Simulation summary

## Ca3GeO (space group No. 62)
HSE06 with spin–orbit coupling results
intrinsic electrical conductivity divided by the relaxation time at 600 K: 0.0076 ×10¹⁸ per Ω m s
intrinsic electrical conductivity divided by the relaxation time at 900 K: 0.12 ×10¹⁸ per Ω m s

## HoBi2O4Br (space group No. 123)
r²SCAN with spin–orbit coupling results
intrinsic electrical conductivity divided by the relaxation time at 900 K: 0.00029 ×10¹⁸ per Ω m s

## Ag2HgSnTe2Se2 (space group No. 5)
r²SCAN with spin–orbit coupling results
remark: The undoped crystal's own electrons and holes change the coefficient by 10 μV/K or more up to 10¹⁹ per cm³ at 300 K, up to 10¹⁹ at 600 K and up to 10²⁰ at 900 K, and the second set's often at heavier doping and lower temperature too. Those values, of which some even have their sign reversed, hang on the gap, and on giving electrons and holes the same relaxation time. r2SCAN usually makes a gap too narrow. HSE06 gives these bands a gap of 0.32 eV
largest principal value of the undoped σ/τ tensor at room temperature: 0.30 ×10¹⁸ per Ω m s
largest principal value of the undoped σ/τ tensor at 600 K: 1.2 ×10¹⁸ per Ω m s
largest principal value of the undoped σ/τ tensor at 900 K: 2.7 ×10¹⁸ per Ω m s
undoped electrical conductivity normalised by relaxation time τ (second principal axis, 300 K): 0.29 ×10¹⁸ per Ω m s
undoped electrical conductivity normalised by relaxation time τ (second principal axis, 600 K): 1.2 ×10¹⁸ per Ω m s
undoped electrical conductivity normalised by relaxation time τ (second principal axis, 900 K): 2.5 ×10¹⁸ per Ω m s

## NaAlGe (space group No. 129)
HSE06 with spin–orbit coupling results
σa/τ (undoped, 300 K): 56 ×10¹⁸ per Ω m s
σa/τ (undoped, 600 K): 64 ×10¹⁸ per Ω m s
σa/τ (undoped, 900 K): 73 ×10¹⁸ per Ω m s
ratio of c-axis electrical conductivity to relaxation time at room temperature without doping: 2.2 ×10¹⁸ per Ω m s
ratio of c-axis electrical conductivity to relaxation time at 600 K without doping: 1.8 ×10¹⁸ per Ω m s
ratio of c-axis electrical conductivity to relaxation time at 900 K without doping: 1.6 ×10¹⁸ per Ω m s

## MoNiP2 (space group No. 194)
r²SCAN with spin–orbit coupling results
remark: The undoped crystal's own electrons and holes change the coefficient by 10 μV/K or more up to 10²¹ per cm³ at 300 K, up to 10²¹ at 600 K and up to 10²¹ at 900 K, and the second set's often at heavier doping and lower temperature too. Those values, of which some even have their sign reversed, hang on the overlap, and on giving electrons and holes the same relaxation time. r2SCAN can close a real gap. HSE06 gives these bands no gap
σa/τ (undoped, 300 K): 230 ×10¹⁸ per Ω m s
σa/τ (undoped, 600 K): 230 ×10¹⁸ per Ω m s
σa/τ (undoped, 900 K): 230 ×10¹⁸ per Ω m s
ratio of c-axis electrical conductivity to relaxation time at room temperature without doping: 250 ×10¹⁸ per Ω m s
ratio of c-axis electrical conductivity to relaxation time at 600 K without doping: 250 ×10¹⁸ per Ω m s
ratio of c-axis electrical conductivity to relaxation time at 900 K without doping: 250 ×10¹⁸ per Ω m s

## wurtzite ZnTe
r²SCAN with spin–orbit coupling results
σa/τ (undoped, 900 K): 0.00016 ×10¹⁸ per Ω m s
ratio of c-axis electrical conductivity to relaxation time at 900 K without doping: 0.00012 ×10¹⁸ per Ω m s

## PbPdO2 (space group No. 74)
HSE06 with spin–orbit coupling results
σa/τ (undoped, 600 K): 0.00052 ×10¹⁸ per Ω m s
σa/τ (undoped, 900 K): 0.020 ×10¹⁸ per Ω m s
undoped electrical conductivity over relaxation time along the b axis at 600 K: 0.00041 ×10¹⁸ per Ω m s
undoped electrical conductivity over relaxation time along the b axis at 900 K: 0.017 ×10¹⁸ per Ω m s
ratio of c-axis electrical conductivity to relaxation time at 600 K without doping: 0.00058 ×10¹⁸ per Ω m s
ratio of c-axis electrical conductivity to relaxation time at 900 K without doping: 0.023 ×10¹⁸ per Ω m s

## Bi2Cu2O2TeSe (space group No. 99)
HSE06 with spin–orbit coupling results
intrinsic electrical conductivity divided by the relaxation time at 600 K: 0.87 ×10¹⁸ per Ω m s
intrinsic electrical conductivity divided by the relaxation time at 900 K: 3.2 ×10¹⁸ per Ω m s

## Si2Te3S (space group No. 8)
HSE06 with spin–orbit coupling results
largest principal value of the undoped σ/τ tensor at 900 K: 0.0022 ×10¹⁸ per Ω m s
undoped electrical conductivity normalised by relaxation time τ (second principal axis, 900 K): 0.0013 ×10¹⁸ per Ω m s
smallest principal value of intrinsic σ/τ at 900 K: 0.0012 ×10¹⁸ per Ω m s

## CaZn2Sb2 (space group No. 164)
HSE06 with spin–orbit coupling results
σa/τ (undoped, 300 K): 0.0089 ×10¹⁸ per Ω m s
σa/τ (undoped, 600 K): 0.42 ×10¹⁸ per Ω m s
σa/τ (undoped, 900 K): 2.0 ×10¹⁸ per Ω m s
ratio of c-axis electrical conductivity to relaxation time at room temperature without doping: 0.0027 ×10¹⁸ per Ω m s
ratio of c-axis electrical conductivity to relaxation time at 600 K without doping: 0.16 ×10¹⁸ per Ω m s
ratio of c-axis electrical conductivity to relaxation time at 900 K without doping: 0.87 ×10¹⁸ per Ω m s

## orthorhombic LaRhO3
r²SCAN with spin–orbit coupling results
remark: The undoped crystal's own electrons and holes change the coefficient by 10 μV/K or more up to 10¹⁸ per cm³ at 600 K and up to 10¹⁹ at 900 K, and the second set's often at heavier doping and lower temperature too. Those values, of which some even have their sign reversed, hang on the gap, and on giving electrons and holes the same relaxation time. r2SCAN usually makes a gap too narrow. HSE06 gives these bands a gap of 2.12 eV
intrinsic electrical conductivity divided by the relaxation time at 600 K: 0.0038 ×10¹⁸ per Ω m s
intrinsic electrical conductivity divided by the relaxation time at 900 K: 0.11 ×10¹⁸ per Ω m s

## MoO3 (space group Pc)
r²SCAN with spin–orbit coupling results
intrinsic electrical conductivity divided by the relaxation time at 900 K: 0.00069 ×10¹⁸ per Ω m s